DFT results

[r²SCAN] PdPtPTe3 [C2/m]: unit-cell volume = 566.2 Å³, number of formula units Z = 4
[r²SCAN] ScSn2 [P6222]: unit-cell volume (9 atoms) = 211.3 Å³, volume per atom = 23.48 Å³
[r²SCAN+rVV10] trigonal Ba2N [P-3m1]: unit-cell volume (Z = 3) = 304.2 Å³
[SevenNet-0 (machine-learned potential)] orthorhombic K2Se3 [Cmc21]: unit-cell volume = 647.4 Å³, number of atoms in the cell = 20, volume per atom = 32.37 Å³
[r²SCAN] cubic Ti2Ir6B [Fm-3m]: unit-cell volume (Z = 4) = 492.8 Å³
[r²SCAN] HgCd(CO3)2 [C2/c]: unit-cell volume = 484.8 Å³, number of formula units Z = 4, volume per atom = 12.12 Å³
[r²SCAN] rhombohedral LiDyIn2F6 [R3m]: unit-cell volume (hexagonal axes) = 471.3 Å³, number of atoms in the cell = 30
[r²SCAN+rVV10] monoclinic ReI3 [C2/m]: unit-cell volume (48 atoms) = 1792 Å³
[r²SCAN] tetragonal MgVRu2 [P4/mmm]: unit-cell volume = 56.30 Å³, number of atoms in the cell = 4
[PET-OMat-S (machine-learned potential)] tetragonal Co6GeSi [P4/mmm]: unit-cell volume = 87.81 Å³, number of formula units Z = 1, volume per atom = 10.98 Å³
[WC] Ga2Al2As3P [Pm]: unit-cell volume (8 atoms) = 180.5 Å³
[rev-vdW-DF2] rhombohedral CaNS3 [R-3]: unit-cell volume (hexagonal axes) = 578.1 Å³, number of atoms in the cell = 30, volume per atom = 19.27 Å³
[GGA-PBEsol] Ba2MgO3 [Immm] (remark: doubtful: two programs disagree under PBEsol): unit-cell volume = 199.7 Å³, number of formula units Z = 2
[HSE06+D3(BJ)] monoclinic C4H4I2HgN2 [C2/c]: unit-cell volume = 855.7 Å³, number of atoms in the cell = 52, volume per atom = 16.46 Å³
[HSE] tetragonal PdNiGe [P4/nmm]: unit-cell volume = 80.32 Å³, number of atoms in the cell = 6
[r²SCAN+SOC] tetragonal Rb2PdF5 [P4/mmm]: unit-cell volume = 154.4 Å³, number of atoms in the cell = 8